Calculated properties

* F-43m ZnS(110) on Pnma CsPbBr3(010): r2SCAN+rVV10 with HSE06 band edges E_v(film) - E_v(substrate) -0.599 eV, E_c(film) - E_c(substrate) 1.14 eV
* CdSiAs2(110) [I-42d]/NdS2(100) [P21/c] interface: r2SCAN+rVV10 with HSE06 band edges (remark: 4f levels left out) E_v(film) - E_v(substrate) 0.857 eV, E_c(film) - E_c(substrate) 1.29 eV
* Pnma CsPbBr3(010) on F-43m InP(110), fit 2: r2SCAN+rVV10 with HSE06 band edges E_v(film) - E_v(substrate) -0.244 eV, E_c(film) - E_c(substrate) 0.0411 eV
* CdSe(110) [F-43m]/InAs(110) [F-43m] interface: r2SCAN+rVV10 with HSE06 band edges E_v(film) - E_v(substrate) -0.81 eV, E_c(film) - E_c(substrate) 0.29 eV